## rutile molybdenum dioxide (MoO2)
r2SCAN+U results
density of states at the Fermi level: 0.10 per eV per atom
unrenormalised electronic heat capacity coefficient: 0.69 mJ/(mol K²)
volumetric mass density: 6.13 g cm⁻³
lab value: MoO2 (distorted rutile, P21/c): density = 6.47 g/cm³

## amorphous Zr–N (80 at.% Zr and 20 at.% N)
r²SCAN results
remark: a learned potential made the glass
density of states at the Fermi level: 0.81 per eV per atom
bare electronic specific heat coefficient: 2.3 ×10⁻⁴ k_B/K per atom

## amorphous Si56W44
r²SCAN results
remark: a learned potential made the glass
density of states at the Fermi level: 0.40 per eV per atom
bare electronic specific heat coefficient: 1.14 ×10⁻⁴ k_B/K per atom

## DyMn12 (space group I-4m2)
r²SCAN results
density of states at the Fermi level: 0.36 per eV per atom
unrenormalised electronic heat capacity coefficient: 10.9 mJ/(mol K²)
volumetric mass density: 6.61 g cm⁻³
M_tot (excl. 4f): 0.00 μB per formula unit

## inverse spinel copper cobaltite (CuCo2O4) (space group Imma)
r2SCAN+U results
density of states at the Fermi level: 0.011 per eV per atom
unrenormalised electronic heat capacity coefficient: 0.21 mJ/(mol K²)
volumetric mass density: 5.95 g cm⁻³

## amorphous W–Ir–Ta (50 at.% W, 40 at.% Ir and 10 at.% Ta)
r²SCAN results
remark: a learned potential made the glass
density of states at the Fermi level: 0.66 per eV per atom
bare electronic specific heat coefficient: 1.9 ×10⁻⁴ k_B/K per atom

## amorphous Cu–Zr (75 at.% Cu and 25 at.% Zr)
r²SCAN results
remark: a learned potential made the glass; some cells are partly ordered
density of states at the Fermi level: 0.55 per eV per atom
bare electronic specific heat coefficient: 1.6 ×10⁻⁴ k_B/K per atom

## CeSm3N4 (space group Cmmm)
r²SCAN results
density of states at the Fermi level: 0.47 per eV per atom
unrenormalised electronic heat capacity coefficient: 8.88 mJ/(mol K²)
volumetric mass density: 8.33 g cm⁻³
net moment μ_net not counting the samarium 4f electrons: 0.00 μB per formula unit

## amorphous Ni–W–B–P (40 at.% Ni, 30 at.% W, 20 at.% B and 10 at.% P)
r²SCAN results
remark: a learned potential made the glass
density of states at the Fermi level: 0.53 per eV per atom
bare electronic specific heat coefficient: 1.6 ×10⁻⁴ k_B/K per atom

## amorphous Ti0.5Cu0.29B0.21
r²SCAN results
remark: a learned potential made the glass
density of states at the Fermi level: 0.79 per eV per atom
bare electronic specific heat coefficient: 2.3 ×10⁻⁴ k_B/K per atom

## AgNiPdO4 (space group Imma)
r2SCAN+U results
density of states at the Fermi level: 0.16 per eV per atom
unrenormalised electronic heat capacity coefficient: 2.59 mJ/(mol K²)
volumetric mass density: 6.86 g cm⁻³

## amorphous Zr0.47Cu0.31Al0.13Ni0.09
r²SCAN results
remark: a learned potential made the glass
density of states at the Fermi level: 0.78 per eV per atom
bare electronic specific heat coefficient: 2.2 ×10⁻⁴ k_B/K per atom

## RaEuFe2O5 (space group I4/mmm)
r2SCAN+U results
density of states at the Fermi level: 0.61 per eV per atom
unrenormalised electronic heat capacity coefficient: 12.96 mJ/(mol K²)
volumetric mass density: 7.80 g cm⁻³

## amorphous W0.3Ni0.25Ta0.2P0.25
r²SCAN results
remark: a learned potential made the glass
density of states at the Fermi level: 0.54 per eV per atom
bare electronic specific heat coefficient: 1.6 ×10⁻⁴ k_B/K per atom

## amorphous W58Ni28Si14
r²SCAN results
remark: a learned potential made the glass
density of states at the Fermi level: 0.64 per eV per atom
bare electronic specific heat coefficient: 1.8 ×10⁻⁴ k_B/K per atom

## amorphous Ni0.67Si0.33
r²SCAN results
remark: a learned potential made the glass
density of states at the Fermi level: 0.48 per eV per atom
bare electronic specific heat coefficient: 1.3 ×10⁻⁴ k_B/K per atom

## amorphous Ni0.63Al0.29Ta0.08
r²SCAN results
remark: a learned potential made the glass; some cells are partly ordered
density of states at the Fermi level: 0.58 per eV per atom
bare electronic specific heat coefficient: 1.7 ×10⁻⁴ k_B/K per atom

## amorphous Mo0.47W0.2N0.33
r²SCAN results
remark: a learned potential made the glass
density of states at the Fermi level: 0.50 per eV per atom
bare electronic specific heat coefficient: 1.4 ×10⁻⁴ k_B/K per atom

## amorphous Ni0.56Ta0.28P0.16
r²SCAN results
remark: a learned potential made the glass
density of states at the Fermi level: 0.63 per eV per atom
bare electronic specific heat coefficient: 1.8 ×10⁻⁴ k_B/K per atom

## amorphous Zr0.61W0.39
r²SCAN results
remark: a learned potential made the glass; some cells are partly ordered
density of states at the Fermi level: 0.96 per eV per atom
bare electronic specific heat coefficient: 2.8 ×10⁻⁴ k_B/K per atom

## amorphous W53Zr28Al14Cu5
r²SCAN results
remark: a learned potential made the glass
density of states at the Fermi level: 0.71 per eV per atom
bare electronic specific heat coefficient: 2.0 ×10⁻⁴ k_B/K per atom

## amorphous Ta0.65N0.35
r²SCAN results
remark: a learned potential made the glass; some cells are partly ordered
density of states at the Fermi level: 0.41 per eV per atom
bare electronic specific heat coefficient: 1.17 ×10⁻⁴ k_B/K per atom

## amorphous Mg0.56Cu0.23P0.21
r²SCAN results
remark: a learned potential made the glass; the alloy has partly unmixed
density of states at the Fermi level: 0.21 per eV per atom
bare electronic specific heat coefficient: 0.58 ×10⁻⁴ k_B/K per atom

## amorphous Cu0.68N0.32
r²SCAN results
remark: a learned potential made the glass
density of states at the Fermi level: 0.46 per eV per atom
bare electronic specific heat coefficient: 1.3 ×10⁻⁴ k_B/K per atom